[LDA] SbSeBr in P6_3mc: calculated E_gap = 0.90 eV [observed: SbSeBr (Pnma): band gap 1.92 eV (single crystal, photoconductivity spectrum)]
[HSE06] Tl2VBr5Cl in I4mm: calculated E_gap = 1.55 eV